Simulation summary

r²SCAN gives ZnBeS2 (space group I-42d) (at 300 K) a cubic forces at classical thermal displacements percent of harmonic of 17, a four phonon percent of heat carrying phonons scattering of 7 and a tunnelling percent of conductivity of 1. r2SCAN+U gives RuGaFeO₆ (space group P3̄1c, trigonal) (at a temperature of 600 K) a cubic forces at classical thermal displacements percent of harmonic of 22, a four phonon percent of heat carrying phonons scattering of 9 and a tunnelling percent of conductivity of 21. r²SCAN predicts that HgSrO₂ (space group R3̄m, rhombohedral) (at a temperature of 600 K) has a cubic forces at classical thermal displacements percent of harmonic of 28, a four phonon percent of heat carrying phonons scattering of 17 and a tunnelling percent of conductivity of 3. r²SCAN gives TbBi2O4Cl (space group P4/mmm) (at 600 K) a cubic forces at classical thermal displacements percent of harmonic of 21, a four phonon percent of heat carrying phonons scattering of 14 and a tunnelling percent of conductivity of 10. r2SCAN+U predicts that Fe₂Rb₄O₅ (space group C2/c, monoclinic) (at a temperature of 300 K) has a cubic forces at classical thermal displacements percent of harmonic of 21, a four phonon percent of heat carrying phonons scattering of 18 and a tunnelling percent of conductivity of 36. r2SCAN+rVV10 gives demicheleite-(Br) (BiSBr) (space group Pnma, orthorhombic) (at a temperature of 300 K) a cubic forces at classical thermal displacements percent of harmonic of 17, a four phonon percent of heat carrying phonons scattering of 12 and a tunnelling percent of conductivity of 8. r2SCAN+rVV10 predicts that NbCl₄ (space group C2/m, monoclinic) (at a temperature of 300 K) has a cubic forces at classical thermal displacements percent of harmonic of 17, a four phonon percent of heat carrying phonons scattering of 20 and a tunnelling percent of conductivity of 6. r²SCAN predicts that InScAg₂O₄ (space group P3̄m1, trigonal) (at a temperature of 300 K) has a cubic forces at classical thermal displacements percent of harmonic of 20, a four phonon percent of heat carrying phonons scattering of 12 and a tunnelling percent of conductivity of 1. r²SCAN predicts that Er2CdS4 (space group Fd-3m) (at 300 K) has a cubic forces at classical thermal displacements percent of harmonic of 20, a four phonon percent of heat carrying phonons scattering of 10 and a tunnelling percent of conductivity of 3. r2SCAN+rVV10 predicts that AgMgSb (space group F4̄3m, cubic) (at a temperature of 300 K) has a cubic forces at classical thermal displacements percent of harmonic of 23, a four phonon percent of heat carrying phonons scattering of 20 and a tunnelling percent of conductivity of 4. r2SCAN+U gives GaNiZnO₄ (space group C2/c, monoclinic) (at a temperature of 600 K) a cubic forces at classical thermal displacements percent of harmonic of 22, a four phonon percent of heat carrying phonons scattering of 7 and a tunnelling percent of conductivity of 6. r²SCAN gives CaGeS₃O₁₂ (space group R3c, rhombohedral) (at a temperature of 300 K) a cubic forces at classical thermal displacements percent of harmonic of 13. r²SCAN gives Tl₂Te₃O₇ (space group P1̄, triclinic) (at a temperature of 300 K) a cubic forces at classical thermal displacements percent of harmonic of 17, a four phonon percent of heat carrying phonons scattering of 21 and a tunnelling percent of conductivity of 50. r²SCAN predicts that B1 ZrN (at a temperature of 300 K) has a cubic forces at classical thermal displacements percent of harmonic of 14, a four phonon percent of heat carrying phonons scattering of 22 and a tunnelling percent of conductivity of 0.00. r2SCAN+rVV10 gives BaCa5Te6 (space group C2/m) (at 600 K) a cubic forces at classical thermal displacements percent of harmonic of 28, a four phonon percent of heat carrying phonons scattering of 14 and a tunnelling percent of conductivity of 11. r²SCAN gives SrSbF5 (space group Pbcm) (at 300 K) a cubic forces at classical thermal displacements percent of harmonic of 20, a four phonon percent of heat carrying phonons scattering of 18 and a tunnelling percent of conductivity of 48.